{"formula": "LaY2Ga6", "sg": "R-3m", "xc": "BEEF-vdW", "unit cell volume (hexagonal axes) [Å³]": 601.3, "number of formula units Z": 3}
{"formula": "CuSrLaTeO6", "sg": "F-43m", "xc": "PBE", "unit cell volume (Z = 4) [Å³]": 531.4}
{"formula": "GaS", "sg": "R-3m", "xc": "PBE+D3(BJ)", "unit cell volume (hexagonal axes) [Å³]": 261.4, "number of formula units Z": 6}
{"formula": "Co3Zn", "sg": "Pm-3m", "xc": "r²SCAN", "unit cell volume [Å³]": 45.68, "number of formula units Z": 1, "volume per atom [Å³]": 11.42}